First-principles data

crystal & space group & theory & result \\
\hline
MoNb2Si2 & P4/mbm & r2SCAN & unit cell volume 153.2 Å³; number of formula units Z 2; volume per atom 15.32 Å³ \\
Rb3MgHg2F9 & P-3m1 & r2SCAN & unit cell volume (15 atoms) 248.8 Å³ \\
LiEuPSe4 & Ama2 & PBE+D3 & unit cell volume (Z = 4) 676.2 Å³ \\
Rb5Gd2Sc3O10 & C2/m & r²SCAN+rVV10 & unit cell volume 625.6 Å³; number of atoms in the cell 40 \\
Yb2Sn & P63/mmc & r2SCAN & unit cell volume 168.0 Å³; number of formula units Z 2 \\
Pt2Ag & P21/m & r2SCAN & unit cell volume 189.5 Å³; number of atoms in the cell 12 \\
InTe & P63/mmc & r²SCAN+D3(BJ) & unit cell volume (Z = 2) 119.9 Å³ \\
BaSb3 & P21/c & r2SCAN & unit cell volume 597.9 Å³; number of formula units Z 4; volume per atom 37.37 Å³ \\
BeZnSiGeAs4 & I-4 & PET-MAD-S 1.6 (machine-learned potential) & unit cell volume (16 atoms) 331.6 Å³ \\
TiWSSe3 & P3m1 & LDA & unit cell volume 115.9 Å³; number of formula units Z 1 \\
Bi4S3Te3 & C2/m & PBE+D3(BJ) & unit cell volume (20 atoms) 606.4 Å³ \\
wurtzite MgTe & P63mc & PET-OMAD-S (machine-learned potential) & unit cell volume 133.3 Å³; number of atoms in the cell 4 \\